[r2SCAN meta-GGA] rhombohedral Ca1 Co3 (R-3m, #166): unit cell volume (hexagonal axes, Z = 9) = 535.3 Å³
[OFR2] rhombohedral Bi1 In1 S2 (R-3m, #166): unit cell volume (hexagonal axes) = 303.1 Å³, number of formula units Z = 3
[vdW-DF3-opt2] tetragonal Ag1 Ga1 Pd2 Sr1 (I-4m2, #119): cell volume V = 208.4 Å³, number of formula units Z = 2
[HSE12s] tetragonal Bi1 Ga1 Nb2 Rh2 (I-42d, #122): unit cell volume (24 atoms) = 450.2 Å³
[DFT-LDA] rhombohedral C1 Mg1 Pb1 Se1 (R3m, #160): cell volume (hexagonal axes, 12 atoms) = 270.2 Å³
[GGA-PBEsol] AuInGeSe4 (I-4): cell volume (14 atoms) = 352.7 Å³, volume per atom = 25.20 Å³
[PET-OMat-S (machine-learned potential)] orthorhombic Au1 Ir1 Zr2 (Pmc2_1, #26): unit-cell volume = 156.8 Å³, number of formula units Z = 2
[optB86b-vdW] 2H-WSe2: cell volume V (6 atoms) = 123.7 Å³
[GGA-PBE] hexagonal B2 La3 Ni13 (P6/mmm, #191): cell volume V = 242.6 Å³, number of atoms in the cell = 18, volume per atom = 13.48 Å³
[GGA-PBE] HfZr2SiO8 (I-4): unit cell volume (Z = 2) = 261.2 Å³
[r2SCAN meta-GGA] tetragonal As1 Pd5 Ta1 (P4/mmm, #123): cell volume V (7 atoms) = 111.8 Å³, volume per atom = 15.97 Å³
[rVV10] ReSnS2Se2 (P-3m1): unit cell volume (6 atoms) = 134.9 Å³
[GGA-PBE] CrB-type HfPt: unit cell volume (8 atoms) = 151.7 Å³
[r2SCAN meta-GGA] hexagonal Fe3 Ga1 Si2 (P6/mmm, #191): conventional cell volume = 81.00 Å³, number of atoms in the cell = 6
[GFN1-xTB (tight binding)] Ga5PAs4 (I-4): cell volume V = 473.8 Å³, number of formula units Z = 2, volume per atom = 23.69 Å³
[DFT-LDA] Al6P5As (Pmm2): unit cell volume = 244.5 Å³, number of atoms in the cell = 12
[r2SCAN+rVV10] TiHg (P4/nmm): conventional cell volume = 74.72 Å³, number of atoms in the cell = 4
[SCAN] Cu3Au-type HfRh3: unit cell volume (4 atoms) = 58.64 Å³, volume per atom = 14.66 Å³
[r2SCAN meta-GGA] cubic Co4 Ho1 Zr1 (F-43m, #216): unit cell volume (24 atoms) = 345.4 Å³, volume per atom = 14.39 Å³
[PET-MAD-S 1.6 (machine-learned potential)] orthorhombic Al2 Cu3 Zn1 (Immm, #71): volume of the conventional unit cell = 305.1 Å³, number of formula units Z = 4
[SevenNet-l3i5 (machine-learned potential)] hexagonal Li1 Lu1 Zn1 (P-62m, #189): unit cell volume = 180.8 Å³, number of formula units Z = 3
[r2SCAN meta-GGA] monoclinic La1 N6 Y5 (C2/m, #12): cell volume V (24 atoms) = 367.9 Å³
[HSE06 hybrid DFT] trigonal Ge1 Mo2 (P-31m, #162): cell volume V (9 atoms) = 164.8 Å³, volume per atom = 18.32 Å³
[PET-OMAD-S (machine-learned potential)] tetragonal Si2 V1 (I4/mmm, #139): volume of the unit cell (Z = 2) = 75.08 Å³, volume per atom = 12.51 Å³